Calculated properties

Task: estimate the r2SCAN+U result for a neutral vacant O site (VO) in perovskite KUO3 (O-rich chemical potentials).
Answer: net moment change 0.0 μ_B